{"formula": "MgSeO3", "sg": "Pnma", "xc": "r²SCAN", "mean Bader basin volume (Mg) [Å³]": 4.9, "mean Bader basin volume (Se) [Å³]": 11.9, "mean Bader basin volume (O) [Å³]": 13.4}
{"formula": "AlTa6Ge", "sg": "Pm-3, cubic", "xc": "r²SCAN", "mean Bader basin volume (Ta) [Å³]": 17.7, "mean Bader basin volume (Al) [Å³]": 12.6, "mean Bader basin volume (Ge) [Å³]": 18.9}
{"formula": "ZrCr2Na3Te6", "sg": "C2/m, monoclinic", "xc": "r²SCAN+rVV10", "mean Bader basin volume (Na) [Å³]": 10.0, "mean Bader basin volume (Cr) [Å³]": 13.1, "mean Bader basin volume (Zr) [Å³]": 15.2, "mean Bader basin volume (Te) [Å³]": 42.4}
{"formula": "In3Ti3Zr", "sg": "P63/m, hexagonal", "xc": "r²SCAN", "mean Bader basin volume (Zr) [Å³]": 18.2, "mean Bader basin volume (Ti) [Å³]": 15.3, "mean Bader basin volume (In) [Å³]": 25.2}
{"formula": "OsLi2Br6", "sg": "P-31m, trigonal", "xc": "r²SCAN+rVV10", "mean Bader basin volume (Li) [Å³]": 3.7, "mean Bader basin volume (Os) [Å³]": 15.4, "mean Bader basin volume (Br) [Å³]": 33.8}
{"formula": "RuPaP", "sg": "P-6m2, hexagonal", "xc": "r²SCAN", "mean Bader basin volume (Pa) [Å³]": 19.0, "mean Bader basin volume (Ru) [Å³]": 17.8, "mean Bader basin volume (P) [Å³]": 17.0}
{"formula": "Al3TiZr5", "sg": "P63/mcm, hexagonal", "xc": "r²SCAN", "mean Bader basin volume (Zr) [Å³]": 18.6, "mean Bader basin volume (Ti) [Å³]": 16.1, "mean Bader basin volume (Al) [Å³]": 23.8}
{"formula": "HfCoKSe3", "sg": "P21/m, monoclinic", "xc": "r²SCAN", "mean Bader basin volume (K) [Å³]": 21.4, "mean Bader basin volume (Co) [Å³]": 13.6, "mean Bader basin volume (Hf) [Å³]": 13.3, "mean Bader basin volume (Se) [Å³]": 32.7}
{"formula": "CaAg2GaF8", "sg": "P2/m", "xc": "r²SCAN", "mean Bader basin volume (Ag) [Å³]": 17.2, "mean Bader basin volume (Ca) [Å³]": 12.5, "mean Bader basin volume (Ga) [Å³]": 6.6, "mean Bader basin volume (F) [Å³]": 14.8}
{"formula": "C14H18Br4GeN2", "sg": "C2/m, monoclinic", "xc": "r²SCAN+rVV10", "mean Bader basin volume (N) [Å³]": 12.4, "mean Bader basin volume (H) [Å³]": 6.4, "mean Bader basin volume (Ge) [Å³]": 9.8, "mean Bader basin volume (C) [Å³]": 10.0, "mean Bader basin volume (Br) [Å³]": 35.6}
{"formula": "Pu2UTl2S6", "sg": "C2/m, monoclinic", "xc": "r²SCAN+rVV10", "mean Bader basin volume (Tl) [Å³]": 32.1, "mean Bader basin volume (U) [Å³]": 19.7, "mean Bader basin volume (Pu) [Å³]": 20.6, "mean Bader basin volume (S) [Å³]": 30.6}
{"formula": "C11H16BrClNOPt", "sg": "P-1, triclinic", "xc": "r²SCAN+rVV10", "mean Bader basin volume (Cl) [Å³]": 30.5}
{"formula": "Bi3Pd4MgBa2", "sg": "P-4m2, tetragonal", "xc": "r²SCAN+rVV10", "mean Bader basin volume (Ba) [Å³]": 27.0, "mean Bader basin volume (Mg) [Å³]": 8.4, "mean Bader basin volume (Pd) [Å³]": 25.9, "mean Bader basin volume (Bi) [Å³]": 28.7}
{"formula": "Pd2Ni2La3Si4", "sg": "Immm, orthorhombic", "xc": "r²SCAN", "mean Bader basin volume (La) [Å³]": 21.5, "mean Bader basin volume (Ni) [Å³]": 18.2, "mean Bader basin volume (Pd) [Å³]": 19.0, "mean Bader basin volume (Si) [Å³]": 18.9}
{"formula": "FeNi4Pt", "sg": "Cmmm", "xc": "r²SCAN", "mean Bader basin volume (Fe) [Å³]": 9.7, "mean Bader basin volume (Ni) [Å³]": 10.9, "mean Bader basin volume (Pt) [Å³]": 17.0}
{"formula": "Pt9FeZr2", "sg": "P4/mmm, tetragonal", "xc": "r²SCAN", "mean Bader basin volume (Zr) [Å³]": 11.3, "mean Bader basin volume (Fe) [Å³]": 9.9, "mean Bader basin volume (Pt) [Å³]": 17.4}
{"formula": "TbPtSb", "sg": "F-43m", "xc": "r²SCAN", "mean Bader basin volume (Tb) [Å³]": 17.1, "mean Bader basin volume (Pt) [Å³]": 26.0, "mean Bader basin volume (Sb) [Å³]": 28.5}
{"formula": "Ba2Ag3P4", "sg": "Ibam", "xc": "r²SCAN", "mean Bader basin volume (Ba) [Å³]": 26.1, "mean Bader basin volume (Ag) [Å³]": 19.4, "mean Bader basin volume (P) [Å³]": 24.1}
{"formula": "Rb3Ru2Br9", "sg": "P63/mmc", "xc": "r²SCAN+rVV10", "mean Bader basin volume (Rb) [Å³]": 27.8, "mean Bader basin volume (Ru) [Å³]": 14.1, "mean Bader basin volume (Br) [Å³]": 33.7}
{"formula": "La5Sb4S", "sg": "I4/m", "xc": "r²SCAN+rVV10", "mean Bader basin volume (La) [Å³]": 24.2, "mean Bader basin volume (Sb) [Å³]": 43.7, "mean Bader basin volume (S) [Å³]": 33.2}
{"formula": "Ir3Co5", "sg": "Cmmm, orthorhombic", "xc": "r²SCAN", "mean Bader basin volume (Co) [Å³]": 10.1, "mean Bader basin volume (Ir) [Å³]": 16.5}
{"formula": "Y3CBi", "sg": "Cmcm, orthorhombic", "xc": "r²SCAN", "mean Bader basin volume (Y) [Å³]": 18.6, "mean Bader basin volume (C) [Å³]": 22.0, "mean Bader basin volume (Bi) [Å³]": 43.8}
{"formula": "Al5RhNi4", "sg": "P4/mmm, tetragonal", "xc": "r²SCAN", "mean Bader basin volume (Ni) [Å³]": 17.7, "mean Bader basin volume (Rh) [Å³]": 21.4, "mean Bader basin volume (Al) [Å³]": 5.7}
{"formula": "In2Pd6B", "sg": "Fm-3m, cubic", "xc": "r²SCAN", "mean Bader basin volume (Pd) [Å³]": 16.5, "mean Bader basin volume (In) [Å³]": 15.6, "mean Bader basin volume (B) [Å³]": 5.8}